DFT results

Formula	Space group	Method	Result	experiment
CaSc2Au4Al	R-3m	r2SCAN	energy above the convex hull 89 meV/atom; cohesive energy of the solid 4.19 eV per atom; total DOS at the Fermi energy 0.37 per eV per atom; band-structure Sommerfeld coefficient γ_band 6.96 mJ/(mol K²); ρ_calc 9.95 g/cm³; formation enthalpy with spin-orbit coupling -0.786 eV per atom	-
orthorhombic B4MoV	No. 71	r2SCAN	energy above the convex hull 94 meV/atom; cohesive energy of the solid 6.36 eV per atom; total DOS at the Fermi energy 0.42 per eV per atom; band-structure Sommerfeld coefficient γ_band 5.88 mJ/(mol K²); ρ_calc 6.36 g/cm³	-
monoclinic Mo2Nb5Ti5	No. 12	r2SCAN	energy above the convex hull 48 meV/atom; cohesive energy of the solid 5.57 eV per atom; total DOS at the Fermi energy 1.27 per eV per atom; band-structure Sommerfeld coefficient γ_band 35.8 mJ/(mol K²); ρ_calc 7.21 g/cm³	-
Ba5SrCa2	Pmc21	r2SCAN	energy above the convex hull 0.0 meV/atom; cohesive energy of the solid 2.04 eV per atom; total DOS at the Fermi energy 0.44 per eV per atom; band-structure Sommerfeld coefficient γ_band 8.24 mJ/(mol K²); ρ_calc 3.02 g/cm³	-
orthorhombic In2Se (indium(I) selenide)	No. 58	r2SCAN+rVV10	energy above the convex hull 124 meV/atom; cohesive energy of the solid 2.98 eV per atom; total DOS at the Fermi energy 0.33 per eV per atom; band-structure Sommerfeld coefficient γ_band 2.34 mJ/(mol K²); ρ_calc 6.15 g/cm³	In2Se (phase not stated): density 6.17 g/cm³
tetragonal BaF8RbZn2	No. 82	r2SCAN	energy above the convex hull 112 meV/atom; cohesive energy of the solid 3.85 eV per atom; total DOS at the Fermi energy 0.72 per eV per atom; band-structure Sommerfeld coefficient γ_band 20.4 mJ/(mol K²); ρ_calc 4.05 g/cm³	-
Sr2Ti2O5	Imma	r2SCAN	energy above the convex hull 70 meV/atom; cohesive energy of the solid 6.19 eV per atom; total DOS at the Fermi energy 0.24 per eV per atom; band-structure Sommerfeld coefficient γ_band 5.13 mJ/(mol K²); ρ_calc 4.80 g/cm³	-
orthorhombic NiSY2	No. 63	r2SCAN	energy above the convex hull 11 meV/atom; cohesive energy of the solid 5.29 eV per atom; total DOS at the Fermi energy 0.65 per eV per atom; band-structure Sommerfeld coefficient γ_band 6.16 mJ/(mol K²); ρ_calc 5.34 g/cm³	-
monoclinic Hf2SbZn	No. 11	r2SCAN	energy above the convex hull 79 meV/atom; cohesive energy of the solid 4.60 eV per atom; total DOS at the Fermi energy 0.43 per eV per atom; band-structure Sommerfeld coefficient γ_band 4.00 mJ/(mol K²); ρ_calc 11.3 g/cm³; formation enthalpy with spin-orbit coupling -0.418 eV per atom	-
tetragonal Cu4Sc3	No. 139	r2SCAN	energy above the convex hull 73 meV/atom; cohesive energy of the solid 4.14 eV per atom; total DOS at the Fermi energy 0.50 per eV per atom; band-structure Sommerfeld coefficient γ_band 8.26 mJ/(mol K²); ρ_calc 5.68 g/cm³	-
tetragonal Cu3MoTi4	No. 123	r2SCAN	energy above the convex hull 45 meV/atom; cohesive energy of the solid 4.60 eV per atom; total DOS at the Fermi energy 0.67 per eV per atom; band-structure Sommerfeld coefficient γ_band 12.64 mJ/(mol K²); ρ_calc 6.72 g/cm³	-
Y10In3As3	P-62m	r2SCAN	energy above the convex hull 71 meV/atom; cohesive energy of the solid 4.45 eV per atom; total DOS at the Fermi energy 0.35 per eV per atom; band-structure Sommerfeld coefficient γ_band 13.1 mJ/(mol K²); ρ_calc 5.66 g/cm³	-